Computed values

formula & symmetry & theory & result \\
\hline
C16H13N3O5 & P21 & r2SCAN+rVV10 & unit cell volume 703.7 Å³; number of formula units Z 2 \\
CdGeO3 perovskite & Pnma & r²SCAN & cell volume 205.4 Å³; number of atoms in the cell 20 \\